Simulation summary

We ran r2SCAN+rVV10 on Bi₅La₂Sn [Cmmm, No. 65] and found that its 400–700 nm absorption cross section per volume of a sphere in water in the small-particle limit is 13 μm²/μm³ and its 700–1350 nm absorption cross section per volume of a sphere in water in the small-particle limit is 3.5 μm²/μm³. We ran r2SCAN on Mo₄Si₃W [I4/mcm, No. 140] and found that its 400–700 nm absorption cross section per volume of a sphere in water in the small-particle limit is 11 μm²/μm³ and its 700–1350 nm absorption cross section per volume of a sphere in water in the small-particle limit is 4.0 μm²/μm³. When Sr2SiN2 [Cmce] is calculated with r2SCAN, the 400–700 nm absorption cross section per volume of a sphere in water in the small-particle limit is 5.7 μm²/μm³ and the 700–1350 nm absorption cross section per volume of a sphere in water in the small-particle limit is 11 μm²/μm³. We ran r2SCAN on ScNiAl3 [Pnma] and found that its 400–700 nm absorption cross section per volume of a sphere in water in the small-particle limit is 14 μm²/μm³ and its 700–1350 nm absorption cross section per volume of a sphere in water in the small-particle limit is 5.6 μm²/μm³.